First-principles data

With GGA-PBE, we obtain for CdHg3S4 (Cm) a unit cell volume of 430.9 Å³, a number of formula units Z of 2 and a volume per atom of 26.93 Å³. With r2SCAN+U, we obtain for YSc7Cr8Te8O48 (P-1) a unit cell volume (72 atoms) of 815.8 Å³. With GGA-PBEsol, we obtain for Cd4MgSe2Te3 (I-4m2) a unit cell volume of 623.3 Å³, a number of atoms in the cell of 20 and a volume per atom of 31.17 Å³. Calculations on CuIKO5 (C2/c) with r²SCAN yield a unit cell volume (Z = 4) of 476.5 Å³ and a volume per atom of 14.89 Å³. Calculations on ZrAuSb (Pnma) with r²SCAN yield a unit cell volume of 258.4 Å³ and a number of atoms in the cell of 12. With PET-OMat-S (machine-learned potential), we obtain for GeO2 (I41/amd) a unit cell volume of 130.1 Å³ and a number of atoms in the cell of 12. With r²SCAN, we obtain for CsO6Pb2Pu (R3) a unit cell volume (hexagonal axes) of 602.4 Å³ and a number of atoms in the cell of 30. With r²SCAN, we obtain for AlFeTa4 (P4/mcc) a unit cell volume (Z = 2) of 198.8 Å³. With GGA-PBE, we obtain for K2CuGa3Se6 (C2/c) a unit cell volume of 2629 Å³ and a number of atoms in the cell of 96. With GGA-PBEsol, we obtain for TlBi (R-3m) a unit cell volume (hexagonal axes, Z = 3) of 178.8 Å³. Calculations on AlBaLiMgN4Si (P42) with r2SCAN+rVV10 yield a unit cell volume of 433.4 Å³, a number of formula units Z of 4 and a volume per atom of 12.04 Å³. With r²SCAN, we obtain for rock salt HfN (Fm-3m) a unit cell volume (Z = 4) of 91.82 Å³. With MS2, we obtain for Ca4LaO(BO3)3 (Cm) a unit cell volume (36 atoms) of 463.7 Å³ and a volume per atom of 12.88 Å³. Calculations on L10 FePd (P4/mmm) with GGA-PBE yield a unit cell volume of 27.72 Å³ and a number of atoms in the cell of 2. Calculations on CsRb3KBaMg8Ga8(NO)F48·2H2O (P1) with r²SCAN yield a unit cell volume (78 atoms) of 1080 Å³. With r²SCAN, we obtain for CaP3Pd3Sr2 (P-62m) a unit cell volume (Z = 1) of 192.2 Å³ and a volume per atom of 21.35 Å³. Calculations on Al2As3In4P3 (P3m1) with PET-MAD-S 1.6 (machine-learned potential) yield a unit cell volume of 302.4 Å³ and a number of formula units Z of 1. Calculations on Ge2Ru (C2/m) with r²SCAN yield a unit cell volume of 192.5 Å³ and a number of formula units Z of 4. With HSE06+D3(BJ), we obtain for Se (Cmme) a unit cell volume (8 atoms) of 220.1 Å³. With MACE-MPA-0 (machine-learned potential), we obtain for Au (Fm-3m) a unit cell volume (4 atoms) of 72.33 Å³ and a volume per atom of 18.08 Å³. Calculations on Mn3RuSc2 (P63/mmc) with r²SCAN yield a unit cell volume of 195.2 Å³ and a number of atoms in the cell of 12. With r2SCAN+D3(BJ), we obtain for C5H9F4Hg2NO2 (P1) a unit cell volume (Z = 2) of 471.8 Å³. Calculations on FeInNbRu (F-43m) with HSE12s yield a unit cell volume of 240.9 Å³ and a number of formula units Z of 4. Calculations on BeK4P2 (R-3m) with GGA-PBE yield a unit cell volume (hexagonal axes, 21 atoms) of 686.3 Å³. With LDA, we obtain for rock salt CV (Fm-3m) a unit cell volume (8 atoms) of 68.31 Å³. With AM05, we obtain for HfIn (P4/nmm) a unit cell volume of 87.89 Å³ and a number of formula units Z of 2. Calculations on Cd3S3SeSn (R3m) with HSE yield a unit cell volume (hexagonal axes) of 527.8 Å³ and a number of atoms in the cell of 24. With r²SCAN, we obtain for BrMoSe (F-43m) a unit cell volume (48 atoms) of 1073 Å³. With r²SCAN, we obtain for Al4CoRu5 (P4/mmm) (remark: doubtful) a unit cell volume of 132.2 Å³ and a number of formula units Z of 1. Calculations on In2AgSn2 (P-3m1) with optB88-vdW yield a unit cell volume of 144.8 Å³ and a number of atoms in the cell of 5. With GGA-PBEsol, we obtain for MgPb4SSe4 (I4/m) a unit cell volume of 526.7 Å³, a number of formula units Z of 2 and a volume per atom of 26.34 Å³. Calculations on Ni4GeSi3 (P21/m) with r²SCAN yield a unit cell volume of 196.0 Å³, a number of atoms in the cell of 16 and a volume per atom of 12.25 Å³.